Calculated properties

Sc2PdS (space group Cmcm) was studied in r²SCAN, where its hyperbolic bandwidth equals 0.00 eV and its average interband dielectric loss factor ε″ over the 800–2500 nm band equals 23.
La$_{2}$Ag$_{5}$Al$_{5}$ (space group No. 47) was studied in r²SCAN, where its hyperbolic bandwidth equals 0.00 eV and its average interband dielectric loss factor ε″ over the 800–2500 nm band equals 20.
Ta$_{3}$Mo$_{4}$Cr (space group No. 123) was studied in r²SCAN, where its hyperbolic bandwidth equals 0.00 eV and its average interband dielectric loss factor ε″ over the 800–2500 nm band equals 36.
Na$_{3}$Cu$_{4}$S$_{4}$ (space group No. 55) was studied in r²SCAN, where its hyperbolic bandwidth equals 0.82 eV and its average interband dielectric loss factor ε″ over the 800–2500 nm band equals 3.1.
Within r²SCAN, Mg$_{3}$PdCu$_{2}$ (space group No. 164) is found to have a hyperbolic bandwidth of 0.00 eV and an average interband dielectric loss factor ε″ over the 800–2500 nm band of 16.
Ca$_{5}$YGa$_{6}$ (space group No. 71) was studied in r²SCAN, where its hyperbolic bandwidth equals 0.00 eV and its average interband dielectric loss factor ε″ over the 800–2500 nm band equals 25.
ScMgRh$_{2}$ (space group No. 123) was studied in r²SCAN, where its hyperbolic bandwidth equals 0.00 eV and its average interband dielectric loss factor ε″ over the 800–2500 nm band equals 32.
Within r²SCAN, RhPdGa (space group I4mm) is found to have a hyperbolic bandwidth of 0.00 eV and an average interband dielectric loss factor ε″ over the 800–2500 nm band of 32.
Mg$_{3}$Ni$_{2}$Ga$_{3}$ (space group No. 63) was studied in r²SCAN, where its hyperbolic bandwidth equals 0.00 eV and its average interband dielectric loss factor ε″ over the 800–2500 nm band equals 45.
Within r²SCAN, MgAgGa$_{2}$ (space group No. 123) is found to have a hyperbolic bandwidth of 0.00 eV and an average interband dielectric loss factor ε″ over the 800–2500 nm band of 24.
Ba$_{3}$Ru$_{2}$O$_{7}$ (space group No. 139) was studied in r²SCAN, where its hyperbolic bandwidth equals 0.41 eV and its average interband dielectric loss factor ε″ over the 800–2500 nm band equals 5.5.
LaZn (space group No. 62) was studied in r²SCAN, where its hyperbolic bandwidth equals 0.00 eV and its average interband dielectric loss factor ε″ over the 800–2500 nm band equals 48.
La2Ag2Zn15 (space group R-3m) was studied in r²SCAN, where its hyperbolic bandwidth equals 0.00 eV and its average interband dielectric loss factor ε″ over the 800–2500 nm band equals 54.
Within r²SCAN, SrPdGaAl (space group No. 160) is found to have a hyperbolic bandwidth of 0.21 eV and an average interband dielectric loss factor ε″ over the 800–2500 nm band of 22.
Ca$_{5}$AuZn$_{2}$ (space group No. 140) was studied in r²SCAN, where its hyperbolic bandwidth equals 0.00 eV and its average interband dielectric loss factor ε″ over the 800–2500 nm band equals 37.
Within r²SCAN, Sr2In5Sn (space group I4mm) is found to have a hyperbolic bandwidth of 0.00 eV and an average interband dielectric loss factor ε″ over the 800–2500 nm band of 39.
Ca$_{2}$Ag$_{4}$Zn$_{3}$Al (space group No. 115) was studied in r²SCAN, where its hyperbolic bandwidth equals 0.00 eV and its average interband dielectric loss factor ε″ over the 800–2500 nm band equals 42.
NiPd$_{3}$Se$_{8}$ (space group No. 12) was studied in r2SCAN+rVV10, where its hyperbolic bandwidth equals 0.00 eV and its average interband dielectric loss factor ε″ over the 800–2500 nm band equals 44.
CaPd$_{2}$Sb$_{2}$ (space group No. 139) was studied in r²SCAN, where its hyperbolic bandwidth equals 0.00 eV and its average interband dielectric loss factor ε″ over the 800–2500 nm band equals 14.
Within r²SCAN, BaNi$_{3}$Sn$_{2}$ (space group No. 194) is found to have a hyperbolic bandwidth of 0.00 eV and an average interband dielectric loss factor ε″ over the 800–2500 nm band of 22.
SrLa$_{2}$Mg$_{3}$ (space group No. 123) was studied in r²SCAN, where its hyperbolic bandwidth equals 0.00 eV and its average interband dielectric loss factor ε″ over the 800–2500 nm band equals 37.
Sr$_{2}$Rh$_{4}$Ge$_{3}$Sb (space group No. 115) was studied in r²SCAN, where its hyperbolic bandwidth equals 0.00 eV and its average interband dielectric loss factor ε″ over the 800–2500 nm band equals 39.
SrMg$_{6}$Si$_{2}$ (space group No. 123) was studied in r²SCAN, where its hyperbolic bandwidth equals 0.00 eV and its average interband dielectric loss factor ε″ over the 800–2500 nm band equals 30.
SrPdSn (space group No. 14) was studied in r²SCAN, where its hyperbolic bandwidth equals 0.00 eV and its average interband dielectric loss factor ε″ over the 800–2500 nm band equals 30.
Within r²SCAN, W$_{3}$Ni$_{2}$Ir$_{2}$ (space group No. 65) is found to have a hyperbolic bandwidth of 0.00 eV and an average interband dielectric loss factor ε″ over the 800–2500 nm band of 49.
Ta$_{6}$W$_{2}$Mo (space group No. 12) was studied in r²SCAN, where its hyperbolic bandwidth equals 0.00 eV and its average interband dielectric loss factor ε″ over the 800–2500 nm band equals 32.